## cubic Nb$_{6}$MnTl (Pm$\bar{3}$)
PET-OMat-S (machine-learned potential) results
unit cell volume: 143.2 Å³
number of formula units Z: 1
volume per atom: 17.90 Å³

## monoclinic tellurium (C2/m)
DFT-PBEsol results
volume of the conventional unit cell (6 atoms): 187.4 Å³

## orthorhombic CaCu$_{2}$O$_{3}$ (Pmmn)
DFT-r2SCAN results
volume of the unit cell (12 atoms): 146.3 Å³
volume per atom: 12.19 Å³

## rhombohedral magnesium zirconate (R3c)
DFT-r2SCAN results
unit cell volume (hexagonal axes): 343.8 Å³
number of atoms in the cell: 30

## rhombohedral TaCo$_{3}$ (R$\bar{3}$m)
EAM (force field) results
volume of the unit cell (hexagonal axes): 441.3 Å³
number of atoms in the cell: 36

## cubic Li$_{2}$IrGa (F$\bar{4}$3m)
MS2 results
volume of the conventional unit cell: 208.9 Å³
number of atoms in the cell: 16

## orthorhombic K$_{2}$CuVSe$_{4}$ (Fddd)
r²SCAN+rVV10 results
unit-cell volume (64 atoms): 1709 Å³
volume per atom: 26.70 Å³

## chalcopyrite copper gallium sulfide
r²SCAN+rVV10 results
conventional cell volume (16 atoms): 294.1 Å³

## RhIrAl6 (P-6m2)
DFT-r2SCAN results
volume of the unit cell (Z = 1): 121.9 Å³

## BiInO2S (I4mm)
DFT-PBE results
conventional cell volume: 172.4 Å³
number of formula units Z: 2
volume per atom: 17.24 Å³

## EuLuGe4N7 (P63mc)
DFT-r2SCAN results
unit-cell volume: 338.5 Å³
number of formula units Z: 2

## tetragonal boron antimonide (P4$_{2}$/mnm)
DFT-HSE06 results
conventional cell volume: 150.6 Å³
number of formula units Z: 4

## tetragonal Mn$_{5}$Co$_{3}$PtNi (P4mm)
MACE-MPA-0 (machine-learned potential) results
cell volume: 127.2 Å³
number of formula units Z: 1

## monoclinic LaSbN$_{2}$ (C2/c)
r²SCAN+rVV10 results
conventional cell volume (16 atoms): 271.4 Å³

## triclinic AlPS$_{2}$TeSe (P1)
DFT (LDA) results
volume of the unit cell (6 atoms): 145.0 Å³

## monoclinic KZrAsO$_{5}$ (C2/c)
SevenNet-0 (machine-learned potential) results
unit cell volume (32 atoms): 490.9 Å³
volume per atom: 15.34 Å³

## NbSe2Cl2 (C2/m)
optB86b-vdW results
volume of the conventional unit cell: 465.2 Å³
number of formula units Z: 4

## rhombohedral TiPt (R$\bar{3}$m)
r²SCAN-L results
volume of the unit cell (hexagonal axes): 95.79 Å³
number of atoms in the cell: 6

## rhombohedral Ba$_{2}$Sr$_{2}$Bi$_{3}$SnO$_{12}$ (R$\bar{3}$)
r²SCAN+rVV10 results
volume of the conventional unit cell (hexagonal axes, 60 atoms): 923.4 Å³
volume per atom: 15.39 Å³

## orthorhombic Ba$_{2}$Sr$_{2}$O$_{3}$ (Cmm2)
AM05 results
conventional cell volume: 394.9 Å³
number of formula units Z: 2
volume per atom: 28.21 Å³

## orthorhombic nickel trialuminide (Cmmm)
MACE-MPA-0 (machine-learned potential) results
unit cell volume: 112.0 Å³
number of atoms in the cell: 8

## monoclinic Ba$_{4}$PtSeI$_{2}$ (P2/m)
MACE-MPA-0 (machine-learned potential) results
unit-cell volume: 326.3 Å³
number of atoms in the cell: 8

## tetragonal WCu (P4/nmm)
MS2 results
unit cell volume: 54.60 Å³
number of formula units Z: 2

## rhombohedral Na$_{3}$Cd$_{2}$Cl$_{7}$ (R$\bar{3}$m)
vdW-DF3-opt2 results
unit cell volume (hexagonal axes): 933.5 Å³
number of atoms in the cell: 36

## tetragonal PbCdF$_{4}$ (P4/mmm)
DFT-r2SCAN results
volume of the unit cell (Z = 1): 90.00 Å³

## trigonal HfSi$_{2}$N$_{4}$ (P$\bar{3}$m1)
r²SCAN+rVV10 results
volume of the unit cell: 76.30 Å³
number of formula units Z: 1

## cubic CaLiScIn (F$\bar{4}$3m)
PET-OMAD-S (machine-learned potential) results
unit cell volume: 382.2 Å³
number of atoms in the cell: 16
volume per atom: 23.89 Å³

## monoclinic Cs$_{2}$CuTaS$_{4}$ (C2)
r²SCAN+rVV10 results
unit cell volume (16 atoms): 479.5 Å³

## C12H9CoO4 (C2/c)
r²SCAN+rVV10 results
unit cell volume (104 atoms): 939.1 Å³

## trigonal Ga$_{5}$AlP$_{6}$ (P3m1)
AM05 results
cell volume V (12 atoms): 246.2 Å³

## tetragonal Rb$_{2}$AsF$_{5}$ (I4mm)
SCAN+rVV10 results
unit cell volume: 293.9 Å³
number of formula units Z: 2

## dmitryivanovite (monocalcium aluminate)
HSEsol results
cell volume V: 685.4 Å³
number of formula units Z: 8
volume per atom: 12.24 Å³